* LiNbOsSn [F-43m], (110) surface, 6.7 Å film: DFT (r2SCAN) ⟨dNN⟩ 2.657 angstrom, film thickness measured between the outermost atomic centers 6.269 angstrom, minimum atomic pair distance r_min 2.607 angstrom
* LaYSbO₂ (1 0 0) [#107], 5.9 Å thick film: DFT (r2SCAN) ⟨dNN⟩ 2.367 angstrom, film thickness measured between the outermost atomic centers 4.092 angstrom, minimum atomic pair distance r_min 2.109 angstrom
* In6N2P3Sb [Pm], +1% biaxial strain in the (010) plane, other dimensions held: DFT (r2SCAN) ⟨dNN⟩ 2.379 angstrom, shortest bond length from Sb to its first coordination sphere 2.769 angstrom, distance from Sb to its farthest first-shell neighbor 2.790 angstrom
* SrMg₂Al₂ [#139], in the unit cell of SrMg₂In₂: DFT-PBEsol ⟨dNN⟩ 3.024 angstrom, average Al-site bond length (4 nearest neighbors) 2.871 angstrom
* Ti₆Ga₂O (1 1 1) [#225], 13.9 Å thick film: DFT (r2SCAN) ⟨dNN⟩ 2.255 angstrom, film thickness measured between the outermost atomic centers 11.93 angstrom, minimum atomic pair distance r_min 2.057 angstrom
* zinc-blende GaSb [F-43m], +6.75% shear strain between [110] and [001]: DFT (r2SCAN) ⟨dNN⟩ 2.620 angstrom, shortest bond length from Ga to its first coordination sphere 2.620 angstrom, distance from Ga to its farthest first-shell neighbor 2.697 angstrom
* Sn7Sb [I-42m], on the lattice of Sn7Ge: DFT-PBEsol ⟨dNN⟩ 2.964 angstrom, average Sb-site bond length (6 nearest neighbors) 3.038 angstrom
* TiCo₅ [#65], in the unit cell of TiIr₅: DFT (r2SCAN) (remark: doubtful) ⟨dNN⟩ 2.646 angstrom, average Co-site bond length (12 nearest neighbors) 2.716 angstrom
* Ag₃Al [#25], in the unit cell of Ag₃In: DFT (r2SCAN) ⟨dNN⟩ 2.875 angstrom, average Al-site bond length (12 nearest neighbors) 2.972 angstrom
* platinum dioxide (PtO₂), two-dimensional crystal: DFT-PBEsol ⟨dNN⟩ 2.024 angstrom, height difference Δz between the highest and lowest atoms 1.860 angstrom, cell parameter a 3.113 angstrom, average Pt-site bond length (6 nearest neighbors) 2.024 angstrom
* 8H-silicon carbide, +3% uniaxial deformation along [11̄00], cell otherwise fixed: DFT (r2SCAN) ⟨dNN⟩ 1.895 angstrom, shortest bond length from Si to its first coordination sphere 1.893 angstrom, distance from Si to its farthest first-shell neighbor 1.925 angstrom
* ScPtCo₂ [#123], ↑↓↑↓ spin order: DFT-PBEsol ⟨dNN⟩ 2.663 angstrom